Calculated properties

r2SCAN+rVV10 gives YPd5Si [P4/mmm] a calculated bandgap of 0.00 eV.
r2SCAN meta-GGA gives V5W5Si6 [Amm2] an electronic density of states N(EF) with SO coupling of 0.66 per eV per atom and a cohesive energy with SOC of 6.00 eV atom⁻¹.
r2SCAN+U predicts that MnVSbO6 [Pbcn] has a me* along c of 1.1 mₑ, a me* along a of 1.5 mₑ and an electron effective mass along the b axis of 2.1 mₑ.
HSE06 hybrid DFT gives Rb2MnHgCl6 [R-3] (remark: not the ground state) a volume per atom of 27.7 Å3/atom.
r2SCAN meta-GGA predicts that TmCoSn [Pnma] has a g(EF) of 0.54 per eV per atom.
r2SCAN meta-GGA gives LuCoC2 [Amm2] (+0.75% shear strain between [001] and [010]) a mean nearest-neighbor separation of 1.803 angstrom, a shortest C nearest-neighbour distance of 1.376 angstrom and a maximum first-shell C–neighbour separation r_max of 1.376 angstrom.
r2SCAN+rVV10 predicts that C11H12ClN3S2 [P-1] has a CBM effective mass of 5.20 mₑ.
PET-OMAD-S (machine-learned potential) gives MgHf3N4 [Pm-3m] (+2.4% shear strain between [001] and [110]) a min. optical phonon freq. at Γ (imag. as negative) of 143.5 cm-1.
HSE06 hybrid DFT gives the V_B–Si_B pair in zinc blende BAs a binding energy of the complex for Si_B^+1 + V_B^0 -> (Si_B–V_B)^+1 (positive if bound) of 0.27 eV, a binding energy of the complex for Si_B^+1 + V_B^-1 -> (Si_B–V_B)^0 (positive if bound) of 0.91 eV, a binding energy of the complex for Si_B^+1 + V_B^-2 -> (Si_B–V_B)^-1 (positive if bound) of 1.21 eV and a binding energy of the complex for Si_B^+1 + V_B^-3 -> (Si_B–V_B)^-2 (positive if bound) of 1.61 eV.
r2SCAN meta-GGA gives Sc2WRu5Si2 [P4/mbm] an occupation n_3p per Si atom of 2.7 and a barycentre of the filled part of the Si 3p band referenced to the Fermi energy of -4.93 eV.
r2SCAN meta-GGA gives SrMgP3O2N5 [P21/c] a high-frequency dielectric constant of 3.56, an ε_ionic of 6.30, an index of refraction (n) of 1.89, a birefringence magnitude of 0.056, an optical reflectivity at photon energies below Eg of 0.094 and an electronic polarizability of 15.5 Å³ per formula unit.
r2SCAN+rVV10 predicts that Ru(NH3)2(NO)Cl3 [P21/c] has an E_above_hull of 63 meV atom⁻¹, a cohesive energy of 3.64 eV atom⁻¹ and a mass per unit volume of 2.55 g/cc.
r2SCAN meta-GGA predicts that the (112) surface of NiIr [I41/amd] (top layer NiIr, then NiIr) has an outward relaxation of surface Ni atoms relative to the slab center of 0.01 angstrom and an outward relaxation of surface Ir atoms relative to the slab center of -0.06 angstrom.
r2SCAN meta-GGA predicts that wurtzite BeSe has an occupation n_4p per Se atom of 4.3 and an occupied Se 4p band centre relative to the VBM of -2.86 eV.
evGW0@PBEsol predicts that cubic SrTiO3 [Pm-3m] has a calculated width of the largest electronic gap close to EF of 4.047 eV and a calculated E_gap (HOMO-LUMO) of 4.047 eV. Experimentally, it has a band gap of 3.2 eV (bulk).
HSE12 gives Ag2LaAs2 [P-3m1] a calculated bandgap of 0.00 eV.
r2SCAN+rVV10 shifted to the HSE06 gap predicts that NaSrI3 [P-6] has an energy at which direct absorption first reaches 1 per micrometre of 4.76 eV, a calculated offset of the absorption onset above the band gap of 0.25 eV, an energy at which direct absorption first reaches 10 per micrometre of 4.90 eV, an absorption coefficient at 589 nm from direct transitions of 0.00 per μm and an ideal solar cell efficiency for a 0.5 μm thick absorber with direct absorption only of 0.0 %.
r2SCAN+rVV10 predicts that the (0001) surface of GeSb2Te4 [R3m] (remark: from the mean of two unlike faces) has a surface electron affinity Eea calculated with a semilocal XC functional of 4.49 eV and a surface ionisation energy I at the semilocal level of 4.57 eV.
HSE06 hybrid DFT gives 87R-SiC [R3m] (+1.2% biaxial strain in the (11-20) plane) a calculated lowest direct band-gap energy E_dir of 4.033 eV, an E_strained − E_unstrained of 5.294 meV atom⁻¹ and an avg. in-plane stress (+ = tension) of 6.762 GPa. In experiments on unstrained SiC (3C, F-43m), the smallest direct gap is 6.0 eV (298 K).
r2SCAN, Reuss's bound at 300 K predicts that Sc2MgN [Pmmn] has a bulk modulus (Reuss bound) at room temperature calculated with r²SCAN of 74.9 GPa.
r2SCAN meta-GGA gives Ca4OSe3 [Pmn21] a magnetic moment of 0.00 Bohr magnetons per atom.
r2SCAN+U+rVV10 shifted to the HSE06 gap predicts that CsMgMnBr5 [C2/c] has a static refractive index n(0) of 1.77, a high-frequency dielectric constant of 3.15, a n at 589 nm of 1.81, a static electronic birefringence of 0.031, a birefringence at 589 nm of 0.035 and an Abbe number of 32.
r2SCAN meta-GGA gives Sb_Ni in rutile-type NiF2 (1 in 8) (remark: doubtful) a substitutional energy of 3.03 eV.
r2SCAN meta-GGA predicts that BaCuMgSe3 [Cmcm] has a plasma frequency of 1.87 eV, an rms electron group velocity at EF of 2.20 ×10⁵ m/s, a bulk resistivity × electron mean free path of 32.6 ×10⁻¹⁶ Ω m², a minimum plasma energy ħω_p of 1.33 eV, an ωp,max of 2.51 eV and an electrical resistivity times electron mean free path (ρ·λ) for transport along the best axis of 18.4 ×10⁻¹⁶ Ω m².
r2SCAN+rVV10 gives CuIn3Sb2Te2 [P-4m2] (at 600 K) a frequency below which phonons contribute 50% of κL in 100 nm grains of 39 cm-1 and a frequency below which phonons contribute 90% of κL in 100 nm grains of 83 cm-1.
r2SCAN meta-GGA predicts that ZrTiInN [P-3m1] has a (ρλ)_max (worst transport axis) of 44.3 ×10⁻¹⁶ Ω m².
r2SCAN meta-GGA gives SrCu3Se3 [R-3] a stiffness matrix element C11 of 94.4 GPa, a stiffness matrix element C12 of 42.1 GPa, a stiffness matrix element C13 of 31.8 GPa, a stiffness matrix element C33 of 86.4 GPa, a stiffness matrix element C44 of 16.0 GPa and a stiffness matrix element C14 of 0.6 GPa.
r2SCAN+rVV10 predicts that ordered Mg0.4Cd0.2Zn0.4Se [Imm2] has a max. phonon frequency of 327 cm-1, a highest Γ-point LO phonon wavenumber of 327 cm-1, an average phonon frequency of 164 cm-1, a Debye temperature from the mean phonon frequency of 314 K, a width of the widest forbidden frequency range between phonon bands of 40 cm-1 and a zero-point energy (ZPE) of 30.5 meV atom⁻¹.
r2SCAN+rVV10 gives MgRuCl6 [P-31m] an E_above_hull of 48 meV atom⁻¹, a cohesive energy of 3.33 eV atom⁻¹ and a mass per unit volume of 2.89 g/cc.
r2SCAN+rVV10 predicts that BaLa2S4 [I-42d] (at 300 K) has a third-order force as a percentage of the second-order force for classical thermal displacements of 15, a 4ph percentage of the scattering rate of heat-carrying modes of 4 and a coherence contribution to lattice thermal conductivity in percent of 10.
r2SCAN meta-GGA gives Sr2PdCu3Sn4 [P-4m2] an E_form of -0.44 eV atom⁻¹.
r2SCAN meta-GGA gives Y8IrZn2 [C2/m] a zz component of the Zn electric-field-gradient tensor in its principal axis system of -4.46 ×10²¹ V/m², an electric field gradient asymmetry η at the zinc nucleus of 0.46, a magnitude of CQ(Zn) of 13.2 MHz and a Zn NQR frequency ν_NQR (highest line) of 3.80 MHz.